When CaScFe2Si2C (Cm) is calculated with DFT (r2SCAN), the plasma frequency is 2.34 eV, the Fermi-surface rms average of v_F is 2.95 ×10⁵ m/s, the product of electrical resistivity ρ and carrier mean free path λ is 30.3 ×10⁻¹⁶ Ω m², the minimum plasma frequency is 1.36 eV, the maximum Drude plasma frequency is 3.05 eV and the ρλ along the most favorable axis is 18.7 ×10⁻¹⁶ Ω m².